{"formula": "ZrIr3Ge2Si2", "sg": "Pm", "xc": "r2SCAN meta-GGA", "volume of the unit cell (Z = 1) [Å³]": 135.1}
{"formula": "La5Rh4P", "sg": "Immm", "xc": "r2SCAN meta-GGA", "volume of the unit cell (20 atoms) [Å³]": 494.6, "volume per atom [Å³]": 24.73}
{"formula": "Cu2O", "sg": "Fm-3m", "xc": "SevenNet-l3i5 (machine-learned potential)", "volume of the unit cell (Z = 4) [Å³]": 140.3}
{"formula": "Sr2AuAl", "sg": "Amm2", "xc": "mBEEF", "volume of the unit cell (Z = 2) [Å³]": 256.0}
{"formula": "cubic GeTe", "sg": "Fm-3m", "xc": "r2SCAN+rVV10", "volume of the unit cell [Å³]": 210.1, "number of formula units Z": 4}
{"formula": "Cd2Be2S3Se", "sg": "R3m", "xc": "DFT (PBEsol)", "volume of the unit cell (hexagonal axes) [Å³]": 476.9, "number of formula units Z": 3}
{"formula": "KY3H2F8", "sg": "F-43m", "xc": "HSE06 hybrid DFT", "volume of the unit cell (Z = 8) [Å³]": 1530, "volume per atom [Å³]": 13.66}
{"formula": "monoclinic GaTe", "sg": "C2/m", "xc": "HSE06+D3", "volume of the unit cell (24 atoms) [Å³]": 684.7}
{"formula": "ZnAl2O4 spinel", "sg": "Fd-3m", "xc": "PET-MAD-S 1.6 (machine-learned potential)", "volume of the unit cell [Å³]": 527.2, "number of atoms in the cell": 56}
{"formula": "SrAgSBr", "sg": "P4/nmm", "xc": "DFT (PBEsol)", "volume of the unit cell [Å³]": 198.1, "number of formula units Z": 2}
{"formula": "BaCa2Cd6P6", "sg": "P-31m", "xc": "r2SCAN meta-GGA", "volume of the unit cell (Z = 1) [Å³]": 353.9}
{"formula": "GaMoO2", "sg": "P2/c", "xc": "r2SCAN meta-GGA", "volume of the unit cell [Å³]": 92.48, "number of atoms in the cell": 8}
{"formula": "PdCo5", "sg": "P-6m2", "xc": "DFT-LDA", "volume of the unit cell [Å³]": 65.25, "number of atoms in the cell": 6}
{"formula": "PdGaO2", "sg": "R-3m", "xc": "r2SCAN meta-GGA", "volume of the unit cell (hexagonal axes, Z = 3) [Å³]": 135.4, "volume per atom [Å³]": 11.28}
{"formula": "Cr2VWMn4", "sg": "R-3m", "xc": "DFT (PBEsol)", "volume of the unit cell (hexagonal axes) [Å³]": 276.8, "number of formula units Z": 3}
{"formula": "Cs2TeI6", "sg": "Fm-3m", "xc": "MACE-MPA-0+D3(BJ) (machine-learned potential)", "volume of the unit cell [Å³]": 1631, "number of formula units Z": 4, "volume per atom [Å³]": 45.31}